First-principles data

Task: estimate the r²SCAN result for KLiAl2Sb2 (P3m1).
Answer: unit cell volume 166.7 Å³ and number of atoms in the cell 6

Q: What does PET-OMat-S (machine-learned potential) give for rhombohedral La₂FeCdO₆ (R-3, No. 148)?
A: The unit cell volume (hexagonal axes) is 409.5 Å³ and the number of formula units Z is 3.

Task: estimate the GFN1-xTB (tight binding) result for trigonal TiPtS₂Se₂ (P-3m1, No. 164) (remark: doubtful: it relaxed to a cell whose proportions differ from the given one's by over 8%).
Answer: unit cell volume 106.8 Å³ and number of formula units Z 1

Task: estimate the PBEsol result for SmCuGe (Cmcm).
Answer: unit cell volume (12 atoms) 240.5 Å³ and volume per atom 20.04 Å³

Q: What does PBE give for trigonal YScAlN₃ (P3m1, No. 156)?
A: The unit cell volume (6 atoms) is 69.34 Å³ and the volume per atom is 11.56 Å³.

Q: What does PET-MAD-S 1.6 (machine-learned potential) give for In2GaPSb2 (I-4m2)?
A: The unit cell volume (Z = 2) is 356.3 Å³.

Q: What does PBEsol+D3 give for tetragonal ZnSnO₂ (P4mm, No. 99)?
A: The unit cell volume is 62.37 Å³ and the number of atoms in the cell is 4.

Task: estimate the r²SCAN result for Sr2Ni2Sb2N (P-1).
Answer: unit cell volume 152.3 Å³, number of formula units Z 1 and volume per atom 21.76 Å³

Q: What does PBE give for rock salt yttrium monosulfide?
A: The unit cell volume (8 atoms) is 169.0 Å³.

Task: estimate the r²SCAN result for orthorhombic MgIrSn (Pnma, No. 62).
Answer: unit cell volume (Z = 4) 247.9 Å³

Q: What does HSE06+D3 give for trigonal AlHS (P3m1, No. 156)?
A: The unit cell volume (3 atoms) is 53.94 Å³.

Q: What does SevenNet-0 (machine-learned potential) give for trigonal ZnHgSTe (P3m1, No. 156)?
A: The unit cell volume is 113.9 Å³ and the number of formula units Z is 1.

Q: What does r²SCAN+rVV10 give for NaCuTe (P63/mmc)?
A: The unit cell volume is 139.5 Å³ and the number of atoms in the cell is 6.

Q: What does PET-MAD-S 1.6 (machine-learned potential) give for tetragonal ScHfAu₄ (P4/mmm, No. 123)?
A: The unit cell volume is 110.4 Å³ and the number of atoms in the cell is 6.

Q: What does r²SCAN give for monoclinic Y2O3 (C2/m)?
A: The unit cell volume is 412.5 Å³, the number of atoms in the cell is 30 and the volume per atom is 13.75 Å³.

Q: What does AM05 give for ZrZn2Si (P4/mmm)?
A: The unit cell volume (Z = 1) is 61.61 Å³.

Q: What does PBEsol give for rhombohedral La₂SbTe (R-3m, No. 166)?
A: The unit cell volume (hexagonal axes) is 397.9 Å³ and the number of formula units Z is 3.

Q: What does PBE give for BaSrHf2O6 (Cmcm)?
A: The unit cell volume is 573.7 Å³ and the number of atoms in the cell is 40.

Task: estimate the rVV10 result for AlAsSiS (P3m1).
Answer: unit cell volume (Z = 1) 92.47 Å³

Q: What does PBEsol give for Pb2Hg3S4Se (R3m)?
A: The unit cell volume (hexagonal axes, Z = 3) is 884.2 Å³.

Task: estimate the r²SCAN+rVV10 result for 1T-titanium(IV) sulfide.
Answer: unit cell volume 57.84 Å³ and number of atoms in the cell 3

Task: estimate the r²SCAN result for tetragonal NpIr₂Si₂ (P4/nmm, No. 129).
Answer: unit cell volume 168.9 Å³ and number of formula units Z 2

Q: What does r²SCAN give for orthorhombic Zn₄SnTe₅ (Imm2, No. 44)?
A: The unit cell volume is 626.3 Å³, the number of formula units Z is 2 and the volume per atom is 31.32 Å³.

Q: What does r²SCAN give for tetragonal Li₂TaIr₄Al (P4/mmm, No. 123)?
A: The unit cell volume is 107.8 Å³ and the number of atoms in the cell is 8.

Q: What does PBE give for tetragonal NiAl₂ (I4/mmm, No. 139)?
A: The unit cell volume is 81.23 Å³ and the number of formula units Z is 2.

Q: What does r²SCAN+rVV10 give for triclinic C₈H₁₂N₄ (P-1, No. 2)?
A: The unit cell volume is 220.4 Å³ and the number of atoms in the cell is 24.

Task: estimate the r²SCAN+SOC result for SrCaAu2P2 (Imm2).
Answer: unit cell volume 525.7 Å³ and number of atoms in the cell 24

Q: What does PBEsol give for orthorhombic Mg₃LaY₂Ag₃ (Amm2, No. 38)?
A: The unit cell volume (18 atoms) is 423.6 Å³.

Q: What does r²SCAN give for Tm6TaO12 (R-3)?
A: The unit cell volume (hexagonal axes, 57 atoms) is 733.0 Å³.

Q: What does r²SCAN give for monoclinic monocalcium aluminate (P2₁/c, No. 14)?
A: The unit cell volume (56 atoms) is 698.9 Å³.

Task: estimate the r²SCAN+D3(BJ)-ATM result for orthorhombic MgScNO (Pmma, No. 51).
Answer: unit cell volume (Z = 2) 97.87 Å³

Q: What does PET-OMAD-S (machine-learned potential) give for tetragonal Nb₅Al₃ (I4/mcm, No. 140)?
A: The unit cell volume (32 atoms) is 540.7 Å³.